Computed values

1. CrRhSnO6 [P4_2nm, tetragonal], (1 0 0) surface plane, 3 O termination above CrRhSn: DFT-r2SCAN outward relaxation of surface O atoms relative to the slab center 0.06 Å
2. cubic perovskite KMnF3, (2 1 0) surface plane, half a plane of KF termination above MnF2: r²SCAN+U outward relaxation of surface F atoms relative to the slab center -0.28 Å, outward relaxation of surface K atoms relative to the slab center -0.31 Å
3. Ca2CoSbO6 [P2_1/c, monoclinic], (0 1 0) surface plane, 2 O termination above Ca: r²SCAN+U outward relaxation of surface O atoms relative to the slab center -0.17 Å
4. YScS3 [Pnma, orthorhombic], (1 2 1) surface plane, S termination above 2 S: DFT-r2SCAN outward relaxation of surface S atoms relative to the slab center -0.11 Å
5. Cs3Nb2Br9 [P6_3/mmc, hexagonal], (0001) surface plane, Cs termination above 3 Br: r²SCAN+rVV10 outward relaxation of surface Cs atoms relative to the slab center -0.11 Å
6. ordered In0.5Al0.5N [Pmc2_1, orthorhombic], (0 1 0) surface plane, InN termination above Al: DFT-r2SCAN outward relaxation of surface N atoms relative to the slab center -0.01 Å, outward relaxation of surface In atoms relative to the slab center -0.22 Å
7. UReC2 [Pnma, orthorhombic], (1 1 1) surface plane, C (out of UC) termination above U, Re, C, Re, U (out of UC) and 4 C: DFT-r2SCAN outward relaxation of surface C atoms relative to the slab center -0.17 Å
8. Ba4Fe3Se10 [P2_1/c, monoclinic], (0 1 1) surface plane, Ba termination above Se: r²SCAN+rVV10 outward relaxation of surface Ba atoms relative to the slab center -0.22 Å
9. SrAg2TiS4 [I222, orthorhombic], (0 1 0) surface plane, 2 S termination above SrAg2Ti: DFT-r2SCAN outward relaxation of surface S atoms relative to the slab center 0.08 Å
10. Sr2MgTeO6 [C2/m, monoclinic], (0 0 1) surface plane, half a plane of Mg termination above O: DFT-r2SCAN outward relaxation of surface Mg atoms relative to the slab center -0.50 Å
11. ScRhSi [Pnma], (100) surface, ending in Sc over Rh: DFT-r2SCAN outward relaxation of surface Sc atoms relative to the slab center -0.24 Å
12. VMnAs [P4/nmm, tetragonal], (0 0 1) surface plane, Mn termination above As: DFT-r2SCAN outward relaxation of surface Mn atoms relative to the slab center -0.17 Å
13. Zn2FeAl3O8 [R-3m, rhombohedral], (01-15) surface plane, half a plane of Al termination above 2 O: r²SCAN+U outward relaxation of surface Al atoms relative to the slab center -0.56 Å
14. FeNi4 [I4/m, tetragonal], (1 1 0) surface plane, Ni termination above Ni and Fe: DFT-r2SCAN outward relaxation of surface Ni atoms relative to the slab center -0.13 Å
15. Sc5As2Se [Pnma], (100) surface, ending in half a plane of Sc over Se, 2 Sc, 2 As, Sc, Sc, Sc, Sc, 2 As, 2 Sc, Se, 2 Sc and Se: DFT-r2SCAN outward relaxation of surface Sc atoms relative to the slab center -0.18 Å
16. Pb(OH)Cl [Pnma], (100) surface, ending in PbH over O: DFT-r2SCAN outward relaxation of surface Pb atoms relative to the slab center -0.21 Å, outward relaxation of surface H atoms relative to the slab center -0.30 Å
17. Pb2As3O6Br [P2_1/m, monoclinic], (0 0 1) surface plane, Br termination above As: DFT-r2SCAN outward relaxation of surface Br atoms relative to the slab center -0.14 Å
18. Ag2SiO3 [P2_12_12_1, orthorhombic], (0 1 0) surface plane, Ag termination above O and AgSi: DFT-r2SCAN outward relaxation of surface Ag atoms relative to the slab center -0.47 Å
19. fluorite-type PtGa2 [Fm-3m, cubic], (1 1 1) surface plane, Ga termination above Pt: DFT-r2SCAN outward relaxation of surface Ga atoms relative to the slab center -0.19 Å
20. CuFeSe2 [P-42m, tetragonal], (1 1 0) surface plane, half a plane of FeSe termination above CuSe: DFT-r2SCAN outward relaxation of surface Fe atoms relative to the slab center -1.07 Å
21. Sr3Te2Se [P-3m1, trigonal], (10-10) surface plane, Sr (out of SrTe) termination above Te (out of SrTe) and SrSe: r²SCAN+rVV10 outward relaxation of surface Sr atoms relative to the slab center -0.63 Å
22. UPdSb [P63/mmc], (0001) surface, ending in half a plane of U over PdSb: DFT-r2SCAN outward relaxation of surface U atoms relative to the slab center -0.48 Å
23. NiAuIn2 [P-3m1, trigonal], (0001) surface plane, half a plane of Au termination above In: DFT-r2SCAN outward relaxation of surface Au atoms relative to the slab center -0.18 Å
24. NaHF2 [Pnnm, orthorhombic], (0 0 1) surface plane, NaHF2 termination above NaHF2: DFT-r2SCAN outward relaxation of surface Na atoms relative to the slab center -0.18 Å, outward relaxation of surface H atoms relative to the slab center -0.01 Å, outward relaxation of surface F atoms relative to the slab center -0.03 Å
25. ScGa2 [Imma, orthorhombic], (0 1 1) surface plane, Ga termination above ScGa: DFT-r2SCAN outward relaxation of surface Ga atoms relative to the slab center -0.21 Å
26. melilite-type Na2ZnV2O7, (1 0 1) surface plane, O (out of 3 O) termination above Na, 2 O (out of 3 O) and V: DFT-r2SCAN outward relaxation of surface O atoms relative to the slab center 0.25 Å
27. AlB2-type BaGa2, (10-10) surface plane, half a plane of Ba termination above Ga: DFT-r2SCAN outward relaxation of surface Ba atoms relative to the slab center -0.06 Å
28. CuMg2InS4 [I-42m], (101) surface, ending in half a plane of Cu over S: DFT-r2SCAN outward relaxation of surface Cu atoms relative to the slab center -0.97 Å
29. Ba3ScTe5 [P6_3/mcm, hexagonal], (0001) surface plane, half a plane of ScTe2 termination above Ba3Te3: r²SCAN+rVV10 outward relaxation of surface Sc atoms relative to the slab center -0.38 Å, outward relaxation of surface Te atoms relative to the slab center -0.45 Å
30. D022 TiAl3, (1 1 2) surface plane, TiAl3 termination above TiAl3: DFT-r2SCAN outward relaxation of surface Ti atoms relative to the slab center -0.08 Å
31. ThCr2Si2-type BaRh2As2, (0 0 1) surface plane, half a plane of Ba termination above As: DFT-r2SCAN outward relaxation of surface Ba atoms relative to the slab center -0.44 Å
32. ScPtGe [Pnma, orthorhombic], (1 0 0) surface plane, half a plane of Sc termination above PtGe: DFT-r2SCAN outward relaxation of surface Sc atoms relative to the slab center -0.42 Å